Simulation summary

compound & space group & theory & unit cell volume (16 atoms) [Å³] \\
\hline
trigonal MgTiF₆ (magnesium hexafluorotitanate) & P3̄1c & DFT-PBEsol & 200.3 \\